Formula, Functional, αa (300 K) [10⁻⁶/K], Linear thermal expansion coefficient αb at 300 K [10⁻⁶/K], Lattice thermal expansion coefficient (1/c)(dc/dT) at 300 K [10⁻⁶/K]
CaC2-type BaO2, r²SCAN, 32.0, 32.0, 7.5